DFT results

PBEsol+DMFT gives PtPdIn (C2/m, monoclinic) an electronic heat capacity coefficient γ of 2.214 mJ/(mol K²).
PBEsol+DMFT gives the (101) surface of ErV2Ga4 (I4/mmm) (4.0 Å film) an electronic heat capacity coefficient γ of 18.753 mJ/(mol K²).
PBEsol+DMFT gives Mo3VS8 (P-6m2, hexagonal) an electronic heat capacity coefficient γ of 11.99 mJ/(mol K²).
PBEsol+DMFT predicts that Ba2RhZnSe6 (Fm-3m, cubic) has an electronic heat capacity coefficient γ of 42.57 mJ/(mol K²).
PBEsol+DMFT gives MnFeCo6 (Pmmm, orthorhombic) an electronic heat capacity coefficient γ of 77.152 mJ/(mol K²).
PBEsol+DMFT predicts that Ru2Rh4CoCu (C222, orthorhombic) has an electronic heat capacity coefficient γ of 38.016 mJ/(mol K²).
PBEsol+DMFT predicts that La2NiC2 (I4/mmm) has an electronic heat capacity coefficient γ of 14.355 mJ/(mol K²).
PBEsol+DMFT gives Zr6RuTe2 (P-62m, hexagonal) an electronic heat capacity coefficient γ of 15.489 mJ/(mol K²).
PBEsol+DMFT predicts that LaCuO3 (R-3c, rhombohedral) has an electronic heat capacity coefficient γ of 3.700 mJ/(mol K²).
PBEsol+DMFT predicts that FePSe4 (C2/m, monoclinic) has an electronic heat capacity coefficient γ of 55.518 mJ/(mol K²).
PBEsol+DMFT predicts that Ti3Cu4 (I4/mmm, tetragonal) has an electronic heat capacity coefficient γ of 16.296 mJ/(mol K²).
PBEsol+DMFT predicts that Mn2GaB2 (Cmmm, orthorhombic) has an electronic heat capacity coefficient γ of 18.475 mJ/(mol K²).
PBEsol+DMFT gives Fe4PtNi (P2/m, monoclinic) an electronic heat capacity coefficient γ of 99.00 mJ/(mol K²).
PBEsol+DMFT gives MoPt2 (Immm, orthorhombic) an electronic heat capacity coefficient γ of 4.710 mJ/(mol K²).
PBEsol+DMFT gives Ir4Co (I4/m, tetragonal) an electronic heat capacity coefficient γ of 19.050 mJ/(mol K²).
PBEsol+DMFT predicts that NbIr2Al6 (Fmmm, orthorhombic) has an electronic heat capacity coefficient γ of 17.802 mJ/(mol K²).
PBEsol+DMFT gives NiGaAl (F-43m, cubic) (in the CuGaAl lattice) an electronic heat capacity coefficient γ of 3.171 mJ/(mol K²).
PBEsol+DMFT gives the Ru2Co3 (100) surface (C2/m, monoclinic) (7.2 Å thick layer) an electronic heat capacity coefficient γ of 58.65 mJ/(mol K²).
PBEsol+DMFT gives ZrTiSn (P4/nmm, tetragonal) an electronic heat capacity coefficient γ of 8.832 mJ/(mol K²).
PBEsol+DMFT predicts that ZrGa2-type TiAl2 has an electronic heat capacity coefficient γ of 3.168 mJ/(mol K²).
PBEsol+DMFT predicts that Zr2NiAu (Pmc21) has an electronic heat capacity coefficient γ of 10.712 mJ/(mol K²).
PBEsol+DMFT gives Fe2CrCSn (P4/mmm, tetragonal) (-2% (001) biaxial strain) an electronic heat capacity coefficient γ of 68.20 mJ/(mol K²).
PBEsol+DMFT gives TaPd2 (Cmcm, orthorhombic) (+0.8% (001) biaxial strain) an electronic heat capacity coefficient γ of 4.476 mJ/(mol K²).
PBEsol+DMFT gives MgPt2Co (C2/m, monoclinic) an electronic heat capacity coefficient γ of 97.28 mJ/(mol K²).